Calculated properties

| Compound | Space group | Functional | Result |
|---|---|---|---|
| C5H12Br3Cu2N | P-1, No. 2 | r²SCAN+rVV10 | number of electrons in occupied 2p states per C atom 2.9; band center ε_2p − E_VBM of occupied C states -6.06 eV; number of electrons in occupied 4p states per Br atom 5.6; band center ε_4p − E_VBM of occupied Br states -3.47 eV |
| Rb2Cu(CO3)2 | C2/m | r²SCAN+U | number of electrons in occupied 4p states per Rb atom 6.0; band center ε_4p − E_VBM of occupied Rb states -9.00 eV; number of electrons in occupied 3d states per Cu atom 9.3; band center ε_3d − E_VBM of occupied Cu states -3.59 eV; number of electrons in occupied 2p states per C atom 1.4; band center ε_2p − E_VBM of occupied C states -6.02 eV |
| Ag4Ga2Al | P-1, No. 2 | DFT-r2SCAN | number of electrons in occupied 3p states per Al atom 2.3; barycentre of the filled part of the Al 3p band referenced to the Fermi energy -4.05 eV |
| Ba6NSe2I3 | C2/m, No. 12 | r²SCAN+rVV10 | number of electrons in occupied 5p states per I atom 5.6; barycentre of the filled part of the I 5p band referenced to the Fermi energy -5.39 eV |
| MgNiPtGa | I-4m2, No. 119 | DFT-r2SCAN | number of electrons in occupied 4p states per Ga atom 2.8; barycentre of the filled part of the Ga 4p band referenced to the Fermi energy -4.17 eV |
| Sr8Bi2Sb3 | Cmmm, No. 65 | r²SCAN+rVV10 | number of electrons in occupied 5p states per Sb atom 4.9; barycentre of the filled part of the Sb 5p band referenced to the Fermi energy -2.37 eV |
| Pb2Br3F | C2/m, No. 12 | r²SCAN+rVV10 | number of electrons in occupied 6s states per Pb atom 2.0; band center ε_6s − E_VBM of occupied Pb states -6.21 eV; number of electrons in occupied 6p states per Pb atom 1.0; band center ε_6p − E_VBM of occupied Pb states -2.70 eV; number of electrons in occupied 4p states per Br atom 5.4; band center ε_4p − E_VBM of occupied Br states -1.56 eV |
| YMoB3 | P21/m, No. 11 | DFT-r2SCAN | number of electrons in occupied 4d states per Y atom 2.1; barycentre of the filled part of the Y 4d band referenced to the Fermi energy -2.93 eV; number of electrons in occupied 4d states per Mo atom 5.1; barycentre of the filled part of the Mo 4d band referenced to the Fermi energy -3.29 eV; number of electrons in occupied 2p states per B atom 2.4; barycentre of the filled part of the B 2p band referenced to the Fermi energy -4.65 eV |
| CuZn2F6 | Pnnm | r²SCAN+U | number of electrons in occupied 3d states per Cu atom 9.1; band center ε_3d − E_VBM of occupied Cu states -2.95 eV; number of electrons in occupied 3d states per Zn atom 10; band center ε_3d − E_VBM of occupied Zn states -3.38 eV; number of electrons in occupied 2p states per F atom 5.8; band center ε_2p − E_VBM of occupied F states -3.24 eV |
| Pb4Zr3TiO12 | Cm | DFT-r2SCAN | number of electrons in occupied 6s states per Pb atom 1.8; band center ε_6s − E_VBM of occupied Pb states -5.44 eV; number of electrons in occupied 6p states per Pb atom 0.9; band center ε_6p − E_VBM of occupied Pb states -2.84 eV; number of electrons in occupied 4d states per Zr atom 1.8; band center ε_4d − E_VBM of occupied Zr states -3.22 eV |
| Y6PdSe5 | C2/m | DFT-r2SCAN | number of electrons in occupied 4d states per Y atom 2.1; number of electrons in occupied 4d states per Pd atom 9.2; barycentre of the filled part of the Pd 4d band referenced to the Fermi energy -3.61 eV; number of electrons in occupied 4p states per Se atom 4.6; barycentre of the filled part of the Se 4p band referenced to the Fermi energy -4.90 eV |
| Er2Au2Sn | P42/mnm | DFT-r2SCAN | number of electrons in occupied 5d states per Er atom 2.2; barycentre of the filled part of the Er 5d band referenced to the Fermi energy -2.97 eV; number of electrons in occupied 5d states per Au atom 9.5; barycentre of the filled part of the Au 5d band referenced to the Fermi energy -5.42 eV; number of electrons in occupied 5s states per Sn atom 1.5; barycentre of the filled part of the Sn 5s band referenced to the Fermi energy -7.57 eV |
| C21H14N2O2 | P-1, No. 2 | r²SCAN+rVV10 | number of electrons in occupied 2p states per C atom 2.8; band center ε_2p − E_VBM of occupied C states -5.27 eV; number of electrons in occupied 1s states per H atom 0.7; band center ε_1s − E_VBM of occupied H states -6.33 eV; number of electrons in occupied 2p states per O atom 4.4; band center ε_2p − E_VBM of occupied O states -4.36 eV |
| Fe2Co3Ga | P-3m1, No. 164 | DFT-r2SCAN | number of electrons in occupied 4p states per Ga atom 2.8; barycentre of the filled part of the Ga 4p band referenced to the Fermi energy -4.03 eV |
| Rb2CaCdAs2 | P-4m2 | r²SCAN+rVV10 | number of electrons in occupied 4p states per Rb atom 6.0; band center ε_4p − E_VBM of occupied Rb states -11.65 eV; number of electrons in occupied 4d states per Cd atom 10; band center ε_4d − E_VBM of occupied Cd states -8.07 eV; number of electrons in occupied 4s states per As atom 1.8; band center ε_4s − E_VBM of occupied As states -9.23 eV |
| NaHCl2 | R-3m, No. 166 | DFT-r2SCAN | number of electrons in occupied 1s states per H atom 0.5; band center ε_1s − E_VBM of occupied H states -4.55 eV; number of electrons in occupied 3p states per Cl atom 5.6; band center ε_3p − E_VBM of occupied Cl states -0.89 eV |
| SrLaAsTe | R3m, No. 160 | r²SCAN+rVV10 | number of electrons in occupied 5d states per La atom 1.9; number of electrons in occupied 4f states per La atom 0.2; band center ε_4f − E_VBM of occupied La states -0.85 eV; number of electrons in occupied 4s states per As atom 1.6; band center ε_4s − E_VBM of occupied As states -8.99 eV; number of electrons in occupied 4p states per As atom 4.4 |
| Ho5PdSb2 | Pnma | r²SCAN+rVV10 | number of electrons in occupied 5d states per Ho atom 2.1; barycentre of the filled part of the Ho 5d band referenced to the Fermi energy -2.12 eV; number of electrons in occupied 4d states per Pd atom 9.1; barycentre of the filled part of the Pd 4d band referenced to the Fermi energy -3.91 eV; number of electrons in occupied 5s states per Sb atom 1.5; barycentre of the filled part of the Sb 5s band referenced to the Fermi energy -10.01 eV |
| V12Sn3As | Pmmm, No. 47 | DFT-r2SCAN | number of electrons in occupied 3d states per V atom 4.0; barycentre of the filled part of the V 3d band referenced to the Fermi energy -1.45 eV; number of electrons in occupied 5s states per Sn atom 1.3; barycentre of the filled part of the Sn 5s band referenced to the Fermi energy -8.62 eV; number of electrons in occupied 5p states per Sn atom 3.3; barycentre of the filled part of the Sn 5p band referenced to the Fermi energy -3.41 eV |
| MoMnCo2 | P4/mmm, No. 123 | DFT-r2SCAN | number of electrons in occupied 4d states per Mo atom 5.5; barycentre of the filled part of the Mo 4d band referenced to the Fermi energy -2.91 eV; number of electrons in occupied 3d states per Mn atom 5.6; barycentre of the filled part of the Mn 3d band referenced to the Fermi energy -2.61 eV; number of electrons in occupied 3d states per Co atom 7.7; barycentre of the filled part of the Co 3d band referenced to the Fermi energy -2.59 eV |
| Pd12ZnBi3 | P4/mmm | DFT-r2SCAN | number of electrons in occupied 4d states per Pd atom 9.4; barycentre of the filled part of the Pd 4d band referenced to the Fermi energy -2.85 eV; number of electrons in occupied 3d states per Zn atom 10; barycentre of the filled part of the Zn 3d band referenced to the Fermi energy -7.08 eV; number of electrons in occupied 6s states per Bi atom 1.7; barycentre of the filled part of the Bi 6s band referenced to the Fermi energy -11.47 eV |
| Sr2Pd5Zn5 | Pmmm, No. 47 | DFT-r2SCAN | number of electrons in occupied 4d states per Pd atom 9.6; barycentre of the filled part of the Pd 4d band referenced to the Fermi energy -3.00 eV; number of electrons in occupied 3d states per Zn atom 10; barycentre of the filled part of the Zn 3d band referenced to the Fermi energy -7.46 eV |
| CoP2O7 | P21/c, No. 14 | r²SCAN+U | number of electrons in occupied 3d states per Co atom 6.9; band center ε_3d − E_VBM of occupied Co states -3.71 eV; number of electrons in occupied 3p states per P atom 1.1; band center ε_3p − E_VBM of occupied P states -5.40 eV; number of electrons in occupied 2p states per O atom 4.9; band center ε_2p − E_VBM of occupied O states -3.08 eV |
| PbCo2(HPO3)3 | Cm, No. 8 | r²SCAN+U | number of electrons in occupied 6s states per Pb atom 1.9; band center ε_6s − E_VBM of occupied Pb states -5.33 eV; number of electrons in occupied 6p states per Pb atom 0.8; band center ε_6p − E_VBM of occupied Pb states -3.79 eV; number of electrons in occupied 3d states per Co atom 7.2; band center ε_3d − E_VBM of occupied Co states -2.37 eV |